At the GGA-PBEsol level, Ba2SnGe (Amm2) (remark: doubtful) shows a resistivity ρ at 300 K of 74.6 μΩ-cm.
According to r2SCAN+rVV10, F-43m BeTe(110) on I-42d CuAlSe2(110), fit 3 has a W_sep of 0.17 J/m^2, a min. cross-interface atomic distance of 3.56 Å and a potential energy step across the interfacial dipole layer of -0.04 eV.
According to r2SCAN and r2SCAN+rVV10, Ba2MgSbAs (Cmc21) has a wavenumber of the highest-lying longitudinal polar phonon of 269 cm⁻¹.
At the GGA-PBEsol level, Ti₄Ta₃MoC₆ (titanium tantalum molybdenum carbide) (P1, no. 1) shows a theoretical E_gap of 0.00 eV.
According to r2SCANh, TlSr7Ag8SiO4(AsO4)7 (Cm) has an E_f of -1.78 eV atom⁻¹.
At the r²SCAN level, intermetallic ZrTi₂Co (Cmcm, no. 63) shows an incompressibility of 126 GPa.
At the r²SCAN level, Sc2RuP (Amm2) shows a real relative permittivity (n² − k²) at 633 nm of 2.2 and an Im(ε) at 633 nm of 25.
According to r2SCAN+rVV10 shifted to the HSE06 gap, Sr₃GeS₄ (Pmn2₁, no. 31) has an absorption threshold for vertical transitions at α = 1 μm⁻¹ of 2.78 eV, a theoretical optical absorption onset relative to Eg of 0.01 eV, an absorption threshold for vertical transitions at α = 10 μm⁻¹ of 3.39 eV, a direct absorption coefficient at 589 nm of 0.00 per μm and a theoretical maximum power conversion efficiency of a 0.5 μm thick solar cell from direct absorption of 7.3 %.
At the GGA-PBEsol level, K₂YBiS₄ (potassium yttrium bismuth sulfide) (P2/m, no. 10) (under uniaxial strain of +1.5% in the [100] direction) shows a min. optical phonon freq. at Γ (imag. as negative) of 60.33 cm⁻¹.
At the HSE06 with spin–orbit coupling level, conduction-band electrons in cubic BaCl₂ shows a highest power factor normalised by the relaxation time at 300 K of 14 ×10¹⁰ W/(m K² s), a highest power factor normalised by the relaxation time at 600 K of 36 ×10¹⁰ W/(m K² s) and a highest power factor normalised by the relaxation time at 900 K of 55 ×10¹⁰ W/(m K² s).
At the HSE06 with spin–orbit coupling level, the Ge/Hg₀.₄₃₇₅Zn₀.₅₆₂₅S₀.₈₇₅Se₀.₁₂₅ heterojunction grown on GaAs(110) shows a VBO (Ge relative to Hg₀.₄₃₇₅Zn₀.₅₆₂₅S₀.₈₇₅Se₀.₁₂₅) of 1.506 eV, a theoretical Eg(Ge) of 0.711 eV and a theoretical Eg(Hg₀.₄₃₇₅Zn₀.₅₆₂₅S₀.₈₇₅Se₀.₁₂₅) of 1.615 eV.
According to PET-OMAD-S (machine-learned potential), intermetallic BaSrPd₂Ag (C2, no. 5) has a volume of 24.6 Å^3/atom.